- TlCuHfSeS2 [No. 63]: r²SCAN mean Bader basin volume (Tl) 29.2 Å³, mean Bader basin volume (Cu) 12.7 Å³, mean Bader basin volume (Hf) 12.6 Å³, mean Bader basin volume (Se) 26.7 Å³, mean Bader basin volume (S) 27.4 Å³
- LaMg5Sn2 [Immm]: r²SCAN mean Bader basin volume (La) 28.5 Å³, mean Bader basin volume (Mg) 11.5 Å³, mean Bader basin volume (Sn) 54.2 Å³
- La3Pt8Zn [No. 160]: r²SCAN mean Bader basin volume (La) 19.4 Å³, mean Bader basin volume (Pt) 19.8 Å³, mean Bader basin volume (Zn) 15.9 Å³
- Hf6PdBi2 [No. 189]: r²SCAN mean Bader basin volume (Hf) 18.5 Å³, mean Bader basin volume (Pd) 24.6 Å³, mean Bader basin volume (Bi) 30.7 Å³